Simulation summary

| Crystal | Space group | Functional | Result |
|---|---|---|---|
| CuNbO₃ | C2/m | r2SCAN+U+rVV10 | theoretical density 5.12 g/cm^3; signed distance to the hull of all other phases (positive above) 44 meV/atom |
| Cs2PdI2Cl4 | I4/mmm | r2SCAN+rVV10 | average electron effective mass 0.21 m₀ |
| K4Cd4As2BiSb | I4mm | DFT (PBEsol) | minimum optical phonon frequency ω_min at the Γ point (imaginary modes negative) 36.33 cm-1 |
| Ag₆TeF₁₂ | R-3 | r2SCAN meta-GGA | enthalpy of formation -1.5 eV/atom |